ordered PbZr0.5Ti0.5O3 in R3m, #160 by r²SCAN → volume of the conventional unit cell (hexagonal axes) 405.7 Å³, number of atoms in the cell 30, volume per atom 13.52 Å³
MgAl2SiN4 in Pc, #7 by HSE → unit cell volume (Z = 2) 167.4 Å³